At the r²SCAN level, Pt2NiRu5 in I4/mmm shows a conventional cell volume of 217.9 Å³ and a number of formula units Z of 2.

According to HSEsol, TiTaCo5Pt in Pmm2 has a cell volume (8 atoms) of 93.13 Å³ and a volume per atom of 11.64 Å³.

According to PET-MAD-S 1.6 (machine-learned potential), SrIrIn4 in Pmma has a cell volume of 289.7 Å³ and a number of atoms in the cell of 12.

At the GGA-PBEsol level, HgZn3Te4 in P3m1 shows a conventional cell volume of 236.3 Å³, a number of formula units Z of 1 and a volume per atom of 29.54 Å³.

At the r²SCAN level, Fe2PdCuSb2 in P4mm shows a unit cell volume (Z = 1) of 99.12 Å³ and a volume per atom of 16.52 Å³.

According to MACE-MPA-0+D3(BJ) (machine-learned potential), LuInCl6 in C2/c has a cell volume V (32 atoms) of 887.3 Å³ and a volume per atom of 27.73 Å³.

According to GGA-PBEsol, SnPb5SeTe3S2 in Pm has a cell volume V of 367.4 Å³, a number of atoms in the cell of 12 and a volume per atom of 30.61 Å³.

At the GGA-PBE level, Sc3Ge in Pm-3m shows a conventional cell volume (4 atoms) of 83.08 Å³.

At the r2SCAN+rVV10 level, Ba2NiSb2 in C2/m shows a unit cell volume of 643.6 Å³, a number of atoms in the cell of 20 and a volume per atom of 32.18 Å³.

At the r2SCAN+rVV10 level, ScPbSbBr2 in P-6m2 shows a unit-cell volume of 217.9 Å³ and a number of formula units Z of 1.

According to r²SCAN, Mg3Y4Ga in P4/mmm has a unit cell volume of 210.1 Å³, a number of atoms in the cell of 8 and a volume per atom of 26.27 Å³.

At the PET-OMat-S (machine-learned potential) level, FeCu3 in P4/mmm shows a volume of the unit cell of 47.37 Å³ and a number of atoms in the cell of 4.

At the CHGNet 0.3.0 (machine-learned potential) level, CuAl2-type FeGe2 shows a cell volume (Z = 4) of 172.9 Å³.

At the r2SCAN+rVV10 level, Ca2YbSe3 in P-3m1 shows a volume of the unit cell of 151.9 Å³ and a number of formula units Z of 1.

At the AM05 level, ScTaN2O in Pmc21 shows a unit-cell volume of 119.1 Å³ and a number of formula units Z of 2.

According to rVV10, MgVI3Br in C2/m has a volume of the conventional unit cell (24 atoms) of 767.7 Å³.

At the MACE-MPA-0+D3(BJ) (machine-learned potential) level, Ba2TiSnO6 in P4/mmm shows a volume of the conventional unit cell of 135.7 Å³, a number of formula units Z of 1 and a volume per atom of 13.57 Å³.

According to r²SCAN, K3PdSc2O6 in C2/m has a conventional cell volume of 325.9 Å³, a number of formula units Z of 2 and a volume per atom of 13.58 Å³.

According to r2SCAN+D3(BJ), NbMoS3Se in P3m1 has a unit cell volume (Z = 1) of 115.6 Å³ and a volume per atom of 19.26 Å³.

According to r²SCAN, rhombohedral BiAlO3 has a volume of the conventional unit cell (hexagonal axes) of 332.7 Å³ and a number of formula units Z of 6.

At the r²SCAN level, Ti2N in R-3m shows a unit-cell volume (hexagonal axes) of 112.2 Å³ and a number of formula units Z of 3.

At the revPBE level, cubic KZnF3 shows a unit cell volume of 73.60 Å³ and a number of atoms in the cell of 5.

According to r²SCAN, Fe3CuAl4 in P1 has a conventional cell volume (8 atoms) of 102.3 Å³ and a volume per atom of 12.79 Å³.

At the MACE-MPA-0 (machine-learned potential) level, BaSrRuTiO6 in P4/nmm shows a unit cell volume of 257.7 Å³ and a number of formula units Z of 2.

According to PET-OMat-S (machine-learned potential), Sc5Co in C2/m has a unit cell volume of 259.3 Å³ and a number of formula units Z of 2.

At the r²SCAN level, Y6ZnHg3In2 in I4mm shows a unit-cell volume (24 atoms) of 609.6 Å³.

At the GGA-PBEsol level, Sc2BiAlO6 in P-6m2 shows a unit cell volume (Z = 1) of 127.8 Å³.

At the MACE-MPA-0 (machine-learned potential) level, CdCoO2 in P-4m2 shows a unit-cell volume of 57.69 Å³, a number of formula units Z of 1 and a volume per atom of 14.42 Å³.

At the HSE06 level, Ga3Al4SbAs6 in C2 shows a unit cell volume of 1328 Å³, a number of atoms in the cell of 56 and a volume per atom of 23.71 Å³.

According to r²SCAN, La2Si3O9 in P63/m has a unit-cell volume (Z = 2) of 405.2 Å³.

At the r²SCAN level, Sc6YInO12 in R-3 shows a volume of the unit cell (hexagonal axes, Z = 3) of 749.8 Å³.

According to r²SCAN, beta-Ni2P2O7 has a cell volume V of 229.0 Å³ and a number of atoms in the cell of 22.